Calculated properties

[r2SCAN] Hf2WC3 [P63/mmc]: total magnetic moment = 0.00 μB/formula unit
[r2SCAN] Ti2Pd3Pt3 [P63/mmc]: total magnetic moment = 0.00 μB/formula unit
[revTPSS] YGa2 [P6/mmm]: total magnetic moment = 0.00 μB/formula unit
[r2SCAN+U] CsNpBr6 [P-31c]: total magnetic moment = 0.00 μB/formula unit